Simulation summary

Q: What does r2SCAN give for CsGaTe2 (P42/m)?
A: The cell volume V (8 atoms) is 443.7 Å³ and the volume per atom is 55.46 Å³.

Q: What does r2SCAN give for NaMnSeS (Pmmn)?
A: The cell volume V (8 atoms) is 162.0 Å³.

Task: estimate the PBEsol result for ZnCd2S2Te (Cm).
Answer: cell volume V 305.2 Å³ and number of atoms in the cell 12

Q: What does PBEsol give for cuprostibite (dicopper antimonide)?
A: The cell volume V (6 atoms) is 94.56 Å³ and the volume per atom is 15.76 Å³.

Task: estimate the HSE06 result for La2BiSb (P4/mmm).
Answer: cell volume V (4 atoms) 142.5 Å³

Task: estimate the r²SCAN+U+rVV10 result for Na2TlCrCl8 (P2/m).
Answer: cell volume V (Z = 1) 287.8 Å³ and volume per atom 23.98 Å³

Q: What does r2SCAN give for Ba2LaSc2NbO9 (P-3m1)?
A: The cell volume V (15 atoms) is 206.8 Å³.

Task: estimate the SevenNet-0 (machine-learned potential) result for BaCaY4O8 (F-43m).
Answer: cell volume V (56 atoms) 966.1 Å³

Task: estimate the r2SCAN result for IrAl3 (Pnma) (remark: doubtful: it relaxed to a cell whose proportions differ from the given one's by over 8%).
Answer: cell volume V 244.7 Å³ and number of atoms in the cell 16

Task: estimate the r2SCAN result for InZrTe (P4/nmm).
Answer: cell volume V 145.9 Å³, number of formula units Z 2 and volume per atom 24.32 Å³

Q: What does r²SCAN+rVV10 give for ScAgPo2 (P-3m1)?
A: The cell volume V is 112.8 Å³, the number of formula units Z is 1 and the volume per atom is 28.20 Å³.

Task: estimate the optB88-vdW result for CdHgS2 (P-4m2).
Answer: cell volume V (8 atoms) 211.2 Å³

Task: estimate the SevenNet-0 (machine-learned potential) result for InAl2NSb2 (Cm).
Answer: cell volume V 284.1 Å³ and number of formula units Z 2

Task: estimate the r2SCAN result for BeZnCd2Se4 (P-42m).
Answer: cell volume V (Z = 1) 192.0 Å³

Q: What does r2SCAN give for InPdF3 (Pm-3m)?
A: The cell volume V (5 atoms) is 77.97 Å³ and the volume per atom is 15.59 Å³.

Task: estimate the r2SCAN result for WCrB2 (Amm2).
Answer: cell volume V (8 atoms) 76.24 Å³